We ran rVV10 on Li2YScI8 in #12 and found that its bulk modulus is 17 GPa. When NaLiCa2Cl6 in #146 (1:1 superlattice) is calculated with MACE-MPA-0 (machine-learned potential), the bulk modulus is 24 GPa. When Ca2CdSb2 in #62 is calculated with r2SCAN+rVV10, the bulk modulus is 38 GPa. When C9H8Br2O3 in #4 is calculated with r2SCAN+rVV10, the bulk modulus is 16 GPa. When BaSr2O3 in #71 is calculated with DFT-r2SCAN, the bulk modulus is 86 GPa. We ran GFN1-xTB (tight binding) on Ag7P in #225 and found that its bulk modulus is 123 GPa. When Ca2GaGe2 in P4/mbm is calculated with DFT-r2SCAN, the bulk modulus is 52 GPa. We ran DFT-r2SCAN on wolframite-type MnMoO4 in #13 and found that its bulk modulus is 130 GPa. When Ti2RuAl in #225 is calculated with DFT-PBEsol, the bulk modulus is 172 GPa. We ran DFT-PBEsol on Hf6Ga2C in #123 and found that its bulk modulus is 134 GPa. When CdZn4Se5 in I-4 is calculated with r2SCAN+rVV10, the bulk modulus is 65 GPa. When Cs4Li3AlAs2Te2 in #49 is calculated with r2SCAN+rVV10, the bulk modulus is 21 GPa.